Simulation summary

Calculations on tetragonal WRu2Si (P4/mmm, no. 123) with GGA-PBEsol yield a unit cell volume of 53.37 Å³ and a number of atoms in the cell of 4.

With rev-vdW-DF2, we obtain for tetragonal Ca11Bi2O11 (I4/mmm, no. 139) a unit cell volume (48 atoms) of 736.3 Å³ and a volume per atom of 15.34 Å³.

With r2SCAN meta-GGA, we obtain for orthorhombic CeMgOs2B8 (Amm2, no. 38) a unit cell volume of 241.7 Å³ and a number of atoms in the cell of 24.

Calculations on cubic La6Al2NO (Fm-3m, no. 225) with GGA-PBEsol yield a unit cell volume (40 atoms) of 997.8 Å³.

Calculations on hexagonal Cu3Bi (P63/mmc, no. 194) with SG4 yield a unit cell volume (Z = 2) of 124.5 Å³.

With r²SCAN+rVV10, we obtain for orthorhombic AcAsS3 (Pna21, no. 33) a unit cell volume of 492.8 Å³, a number of atoms in the cell of 20 and a volume per atom of 24.64 Å³.

With GGA-PBEsol, we obtain for LaYAl2O6 (Imm2) a unit cell volume (Z = 2) of 209.4 Å³ and a volume per atom of 10.47 Å³.

With GGA-PBEsol, we obtain for rhombohedral Al7As3Sb4 (R3, no. 146) a unit cell volume (hexagonal axes) of 1109 Å³ and a number of atoms in the cell of 42.